{"formula": "monoclinic HfSc5C4", "sg": "C2/m", "xc": "r2SCAN, harmonic, at constant volume", "Cv (r2SCAN, harmonic, T = 298 K) [J/(mol K)]": 200}
{"formula": "tetragonal Rh2LaB2", "sg": "I4/mmm", "xc": "r2SCAN", "energy above the convex hull [meV atom⁻¹]": 36, "cohesive energy [eV/atom]": 6.16, "electronic DOS g(EF) [per eV per atom]": 0.30, "bare Sommerfeld coefficient [mJ/(mol K²)]": 3.55, "crystal density [g/cm³]": 7.93}
{"formula": "Sr3Ce2NpN6", "sg": "C2/m", "xc": "r2SCAN", "energy above the convex hull [meV atom⁻¹]": 12, "cohesive energy [eV/atom]": 5.25, "electronic DOS g(EF) [per eV per atom]": 0.72, "bare Sommerfeld coefficient [mJ/(mol K²)]": 20.3, "crystal density [g/cm³]": 7.02, "formation energy per atom including spin-orbit coupling [eV/atom]": -1.396}
{"formula": "Sr8In", "sg": "I4/mmm", "xc": "r2SCAN", "energy above the convex hull [meV atom⁻¹]": 84, "cohesive energy [eV/atom]": 1.93, "electronic DOS g(EF) [per eV per atom]": 0.78, "bare Sommerfeld coefficient [mJ/(mol K²)]": 16.56, "crystal density [g/cm³]": 3.10}
{"formula": "tetragonal Pd2SrGe2", "sg": "I4/mmm", "xc": "PBEsol+DMFT", "Sommerfeld constant [mJ/(mol K²)]": 6.270}
{"formula": "monoclinic ZnCu2GeTe3S", "sg": "Cm", "xc": "r2SCAN+rVV10", "heat capacity Cv at 50 K [J/(mol K)]": 74.4, "heat capacity Cv at 100 K [J/(mol K)]": 136.8, "heat capacity Cv at 200 K [J/(mol K)]": 178.4, "heat capacity Cv at 298 K [J/(mol K)]": 189.6, "heat capacity Cv at 600 K [J/(mol K)]": 196.8, "heat capacity Cv at 1000 K [J/(mol K)]": 198.4}
{"formula": "monoclinic PaBaLiSe3", "sg": "P21/m", "xc": "r2SCAN+rVV10", "energy above the convex hull [meV atom⁻¹]": 37, "cohesive energy [eV/atom]": 4.91, "electronic DOS g(EF) [per eV per atom]": 0.10, "bare Sommerfeld coefficient [mJ/(mol K²)]": 1.38, "crystal density [g/cm³]": 6.18, "formation energy per atom including spin-orbit coupling [eV/atom]": -1.775}
{"formula": "tetragonal NiGeOS", "sg": "P4/nmm", "xc": "PBEsol+DMFT", "Sommerfeld constant [mJ/(mol K²)]": 7.524}
{"formula": "Nb7WCo16", "sg": "P-43m", "xc": "PBEsol+DMFT", "Sommerfeld constant [mJ/(mol K²)]": 114.22}
{"formula": "hexagonal MoAs", "sg": "P-6m2", "xc": "PBEsol+DMFT", "Sommerfeld constant [mJ/(mol K²)]": 2.348}
{"formula": "BaF4", "sg": "P21/m", "xc": "r2SCAN", "phonon entropy Sph(50 K) [J/(mol K)]": 18.5, "phonon entropy Sph(100 K) [J/(mol K)]": 52.0, "phonon entropy Sph(200 K) [J/(mol K)]": 110.5, "phonon entropy Sph(298 K) [J/(mol K)]": 153.0, "phonon entropy Sph(600 K) [J/(mol K)]": 235.0, "phonon entropy Sph(1000 K) [J/(mol K)]": 297.5}
{"formula": "orthorhombic GaFe3N", "sg": "Cmcm", "case": "+0.5% biaxial strain in the (001) plane", "xc": "PBEsol+DMFT", "Sommerfeld constant [mJ/(mol K²)]": 100.75}
{"formula": "γ-Ga", "sg": "Cmcm", "xc": "r2SCAN", "energy above the convex hull [meV atom⁻¹]": 83, "cohesive energy [eV/atom]": 2.76, "electronic DOS g(EF) [per eV per atom]": 0.29, "bare Sommerfeld coefficient [mJ/(mol K²)]": 0.69, "crystal density [g/cm³]": 6.34, "experiment": "Ga (Cmce): density 5.904 g/cm³ (near STP); Ga (orthorhombic, Cmce): cohesive energy 2.81 eV per atom; Ga (phase not stated): Sommerfeld coefficient 0.6 mJ/(mol K²) (normal state, superconductivity quenched by magnetic field below Tc, low-temperature calorimetry)"}
{"formula": "tetragonal BiPt6Mg", "sg": "P4/mmm", "xc": "r2SCAN", "energy above the convex hull [meV atom⁻¹]": 43, "cohesive energy [eV/atom]": 5.12, "electronic DOS g(EF) [per eV per atom]": 0.52, "bare Sommerfeld coefficient [mJ/(mol K²)]": 9.76, "crystal density [g/cm³]": 17.84, "formation energy per atom including spin-orbit coupling [eV/atom]": -0.287}
{"formula": "tetragonal NiSrSi3", "sg": "I4mm", "xc": "r2SCAN, harmonic, at constant volume", "Cv (r2SCAN, harmonic, T = 298 K) [J/(mol K)]": 112.5}
{"formula": "orthorhombic Co2BaSi", "sg": "Pmmn", "xc": "PBEsol+DMFT", "Sommerfeld constant [mJ/(mol K²)]": 57.80}